We ran r2SCAN meta-GGA on CaYAgSn (F-43m) and found that its first-neighbor distance r(Ca–Ag) is 3.22 angstrom, its first-neighbor distance r(Ca–Sn) is 3.22 angstrom and its first-neighbor distance r(Y–Ag) is 3.22 angstrom.
When NbWSeS3 (Pm) is calculated with r²SCAN+rVV10, the first-neighbor distance r(W–S) is 2.40 angstrom, the first-neighbor distance r(Nb–S) is 2.45 angstrom and the first-neighbor distance r(W–Se) is 2.54 angstrom.